Simulation summary

crystal & symmetry & theory & vibrational entropy (50 K) [J/(mol K)] & vibrational entropy (100 K) [J/(mol K)] & vibrational entropy (200 K) [J/(mol K)] & vibrational entropy (298 K) [J/(mol K)] & vibrational entropy (600 K) [J/(mol K)] & vibrational entropy (1000 K) [J/(mol K)] \\
\hline
MnNb4O12 & P1 & r2SCAN+U & 17 & 68 & 192 & 304 & 552 & 756 \\
ScSe2 & C2/m & r²SCAN & 9.9 & 34.5 & 75.0 & 102.3 & 153.0 & 190.8 \\
MnTe2S6 & C2/m & r2SCAN+rVV10 & 35.1 & 95.4 & 206.1 & 285.3 & 434.7 & 548.1 \\
Mg3MnS4 & P2/c & r²SCAN & 10.4 & 52.8 & 145.6 & 215.2 & 347.2 & 448.0 \\
InSiP3 & Pnma & r²SCAN & 12.5 & 38.0 & 88.0 & 127.5 & 207.0 & 269.0 \\
SrMnO3 & Pm-3m & r2SCAN+U & 4.0 & 22.0 & 64.5 & 100.5 & 177.5 & 238.5 \\
ordered Ba0.25Sr0.75S & Cmmm & r2SCAN+rVV10 & 7.2 & 24.2 & 51.6 & 70.0 & 104.0 & 129.2 \\
Ca2BiInO6 & R-3 & r²SCAN & 17 & 63 & 156 & 231 & 386 & 509 \\
Zr2Se & Pnnm & r²SCAN & 7.2 & 30.0 & 70.2 & 97.8 & 148.5 & 186.3 \\
Ca3V2O3S4 & P6_3 & r²SCAN & 25 & 90 & 216 & 312 & 502 & 649 \\
K3Rh(C2O4)2Cl2·4H2O & C2/m & r²SCAN & 69 & 198 & 417 & 588 & 954 & 1266 \\
Ca3BiP & Pnma & r2SCAN+rVV10 & 30.0 & 75.0 & 143.0 & 188.5 & 273.0 & 336.0 \\
lithium hexafluorophosphate (LiPF6) & R-3 & r²SCAN & 13.6 & 42.4 & 98.4 & 148.0 & 262.4 & 357.6 \\
HoCoGe & Pnma & r²SCAN & 10.5 & 36.6 & 78.6 & 106.5 & 157.5 & 195.6 \\
Mg6ZrO8 & Fm-3m & r²SCAN & 4 & 34 & 138 & 240 & 464 & 646 \\
stannite Cu2CdSiTe4 & I-42m & r2SCAN+rVV10 & 56.0 & 135.2 & 248.0 & 322.4 & 457.6 & 559.2 \\
RbScCr2O8 & C2/m & r²SCAN & 42 & 102 & 205 & 286 & 458 & 601 \\
YVF7 & P2_1/c & r2SCAN+U & 14.4 & 54.9 & 140.4 & 208.8 & 350.1 & 460.8 \\
W2O3(PO4)2 & Pnma & r²SCAN & 20 & 66 & 165 & 252 & 452 & 626 \\
CaIn & I4/mmm & r²SCAN & 13.0 & 35.0 & 65.2 & 84.2 & 118.6 & 143.8 \\
ordered SiSe1.5S0.5 & Cm & r2SCAN+rVV10 & 17.1 & 38.4 & 71.7 & 96.0 & 144.0 & 181.2 \\
C10H16O4S2 & P-1 & r2SCAN+rVV10 & 42 & 112 & 227 & 326 & 589 & 867 \\
TaNiP & Pnma & r²SCAN & 5.4 & 22.8 & 56.7 & 81.9 & 130.8 & 168.3 \\
CO2 & P42/mnm & r2SCAN+rVV10 & 11.7 & 30.9 & 57.6 & 75.9 & 114.0 & 146.1 \\
FePSe & P2_1/c & r²SCAN & 1.8 & 11.7 & 39.9 & 63.9 & 111.9 & 149.4 \\
Sr2CaP2 & Cmc21 & r2SCAN+rVV10 & 20.5 & 61.5 & 128.5 & 174.0 & 258.5 & 321.5 \\
Zn2InGaO5 & P63/mmc & r²SCAN & 11.7 & 44.1 & 117.0 & 180.0 & 316.8 & 426.6 \\
Sc2(HPO3)3 & P63/m & r²SCAN & 24 & 76 & 178 & 265 & 471 & 656 \\
NbNiP & Pnma & r²SCAN & 3.3 & 17.7 & 50.1 & 75.0 & 123.9 & 161.4 \\
Fe(SeO4)F & C2/c & r2SCAN+U & 10.5 & 37.1 & 93.1 & 140.0 & 242.2 & 326.2 \\
Sc2SeS2 & Immm & r²SCAN & 12.5 & 43.0 & 102.5 & 145.5 & 228.5 & 291.5 \\
D019 Ti3In & P63/mmc & r²SCAN & 7.6 & 34.4 & 85.6 & 121.6 & 188.8 & 239.2 \\